Simulation summary

r2SCAN gives SiGe(001) with a Lu5Si3 overlayer an interfacial energy per unit area (γ_int) of 0.616 J/m².

r2SCAN predicts that GaN(10-10) with a LaIr2 overlayer has an interfacial energy per unit area (γ_int) of 1.13 J/m².

r2SCAN predicts that TiSi on Si(110), with segregated Ge has an interfacial energy per unit area (γ_int) of 1.37 J/m².

r2SCAN gives GaN(10-10) with a MgAg overlayer an interfacial energy per unit area (γ_int) of 1.00 J/m².

r2SCAN predicts that ScIn3 on Ge(111) has an interfacial energy per unit area (γ_int) of 0.44 J/m².

r2SCAN predicts that Si(001) with a Ti5Si3 overlayer, with Bi segregation has an interfacial energy per unit area (γ_int) of 1.22 J/m².

r2SCAN predicts that AlP(110) with a Ta overlayer has an interfacial energy per unit area (γ_int) of 0.74 J/m².

r2SCAN gives InGaAs2(110) with a Ni2Ge overlayer an interfacial energy per unit area (γ_int) of 1.00 J/m².